DFT results

1. P63mc CdSe(10-10) on R-3 SbI3(01-12), fit 2: r2SCAN+rVV10 work per unit area to separate the interface into two free surfaces 0.235 J/m², shortest interatomic distance across the interface 2.83 angstrom, dipole potential step across the interface 0.137 eV